Computed values

Cs₂PdBi₂ in Cmcm was studied in r2SCAN, where its formation energy per atom equals -0.51 eV atom⁻¹.
Cs₅NiO₂(O₂)₂ in P1̄ was studied in r²SCAN+U, where its formation energy per atom equals -1.21 eV atom⁻¹.